Task: estimate the r2SCAN meta-GGA result for SnCuPd2 (space group Pmma) (remark: metallic, and in good metals electrons carry most of the heat).
Answer: ratio of bulk modulus to shear modulus 4.79, compressional wave velocity 4.29 km/s, v_t 1.73 km/s, Debye-averaged speed of sound 1.96 km/s, characteristic Debye temperature Θ 235 K and κ_L,min 0.70 W/mK

Task: estimate the r2SCAN+rVV10 and r2SCAN result for uranyl metaborate (space group C2/c).
Answer: hole Fröhlich coupling constant 5.65 and mean LO phonon frequency ω_LO 68 meV

Q: What does r2SCAN meta-GGA give for NbTiYO6 (space group P21/c)?
A: The ion-clamped dielectric constant (r²SCAN) is 4.95.

Task: estimate the r2SCAN meta-GGA result for Ni3Cu (space group R-3m).
Answer: T_vis of a 10 nm film 21 %, hyperbolic bandwidth 0.00 eV and average interband contribution to Im(ε) in the 800–2500 nm range 32

Q: What does r2SCAN meta-GGA give for Cm2Sn2O7 (space group Fd-3m)?
A: The E above hull is 0.0 meV/atom, the atomisation energy per atom is 5.79 eV atom⁻¹, the ρ_calc is 9.46 g/cm^3, the net magnetic moment is 0.00 μB per formula unit and the formation enthalpy with spin-orbit coupling is -2.687 eV atom⁻¹.

Task: estimate the r2SCAN, from the optical spectrum result for MoYC2 (space group Pnma).
Answer: intraband plasma energy ħω_p 3.22 eV

Task: estimate the RPBE result for the (100) surface of Ru4BeSi3 (space group I4/mmm).
Answer: CO adsorption energy (RPBE) -1.71 eV

Q: What does DFT (PBEsol) give for Sr3Ga2SnPb (space group Imm2)?
A: The ΔH_f is -0.6 eV atom⁻¹.

Q: What does EAM (force field) give for Cu2Ag4Ni (space group I4/mmm)?
A: The bulk modulus K is 110 GPa.

Task: estimate the r2SCAN meta-GGA result for V_Mo× (site 2 of 4) in molybdenum(VI) oxide (space group P1) (supercell of 32 atoms, under molybdenum-rich conditions) (remark: doubtful: it includes the strain energy of another functional's geometry).
Answer: formation enthalpy 11.8 eV

Q: What does r2SCAN meta-GGA give for SrAsO3 (space group Cm)?
A: The number of electrons in occupied 4s states per As atom is 0.9, the occupied As 4s band center relative to the valence band maximum is -7.86 eV, the number of electrons in occupied 4p states per As atom is 1.5, the occupied As 4p band center relative to the valence band maximum is -4.60 eV, the number of electrons in occupied 2p states per O atom is 5.1 and the occupied O 2p band center relative to the valence band maximum is -3.07 eV.

Task: estimate the r2SCAN+rVV10 result for nitrogen(III) fluoride (space group P63mc).
Answer: net magnetic moment μ 0.0 Bohr magnetons per atom

Q: What does HSE06 hybrid DFT give for La2Au4Zn2AlGa (space group C222) (+1.8% shear strain between [100] and [010])?
A: The calculated energy gap is 0.0 eV.

Task: estimate the PET-OMat-S (machine-learned potential) result for ZnAuLaAs2 (space group P3m1).
Answer: elastic stiffness c11 121.2 GPa, elastic stiffness c12 42.12 GPa, elastic stiffness c13 26.36 GPa, elastic stiffness c33 91.09 GPa and elastic stiffness c44 -4.73 GPa

Q: What does r2SCAN+rVV10 give for alpha-VSr2O4 ((001)-plane biaxial strain: +1%)?
A: The DOS within ~0.2 eV of E_F is 0.329 states/eV per atom, the spin polarization near the Fermi level is 97.28 % and the maximum local spin moment is 0.995 μ_B.

Q: What does DFT (PBEsol) give for PtK2S2 (space group Immm) ((010)-plane biaxial strain: +1%)?
A: The lowest Γ-point phonon frequency excluding acoustic modes (imaginary reported as negative) is 85.92 cm⁻¹, the orientationally averaged electronic relative permittivity ε_r,∞ is 5.594 and the n_avg (long-wavelength limit, mean over directions) is 2.365.

Task: estimate the r2SCAN+SOC result for SnHgS (space group P3m1) (remark: The undoped crystal's own electrons and holes change the coefficient by 10 μV/K or more up to 10¹⁹ per cm³ at 600 K and up to 10¹⁹ at 900 K, and the second set's often at heavier doping and lower temperature too. Those values, of which some even have their sign reversed, hang on the gap, and on giving electrons and holes the same relaxation time. r2SCAN usually makes a gap too narrow. HSE06 gives these bands a gap of 0.62 eV).
Answer: intrinsic thermopower at 300 K with a scattering rate proportional to the density of states -417 μV/K, intrinsic thermopower at 600 K with a scattering rate proportional to the density of states -196 μV/K and intrinsic thermopower at 900 K with a scattering rate proportional to the density of states -118 μV/K

Q: What does r2SCAN meta-GGA give for BeZnS2 (space group P-4m2)?
A: The ΔH_f is -1.1 eV atom⁻¹.

Task: estimate the r2SCAN+SOC result for electrons in NaLuS2 (space group R-3m).
Answer: peak τ-scaled power factor σS²/τ at 300 K 13 ×10¹⁰ W/(m K² s), peak τ-scaled power factor σS²/τ at 600 K 36 ×10¹⁰ W/(m K² s) and peak τ-scaled power factor σS²/τ at 900 K 65 ×10¹⁰ W/(m K² s)

Q: What does r2SCAN meta-GGA give for FeAt3O9 (space group P63)?
A: The E above hull is 7 meV/atom, the ρ_calc is 7.54 g/cm^3 and the formation enthalpy with spin-orbit coupling is -0.459 eV atom⁻¹.

Q: What does r2SCAN meta-GGA give for Cd4OF6 (space group P42/nmc)?
A: The effective mass of electrons in the (001) plane is 0.37 m₀ and the electron effective mass along the c axis is 0.39 m₀.

Task: estimate the HSE06+SOC result for holes in LiTaO3 (space group Cmcm).
Answer: thermopower S with 1e+18 carriers/cm³ at 900 K 825 μV/K, thermopower S with 1e+19 carriers/cm³ at 900 K 626 μV/K, thermopower S with 1e+20 carriers/cm³ at 900 K 429 μV/K and thermopower S with 1e+21 carriers/cm³ at 900 K 239 μV/K

Task: estimate the r2SCAN+U result for Cr2MnF8 (space group I-42m) (T = 300 K).
Answer: median speed of the phonons responsible for heat conduction along the easiest heat-flow direction 2.2 km/s and τ_median of heat carriers along the axis of largest κ 3.5 ps

Q: What does RPA@r2SCAN give for PbFBr (space group Cmcm) (initial space group Cmcm)?
A: The ΔH_f is -1.7 eV atom⁻¹.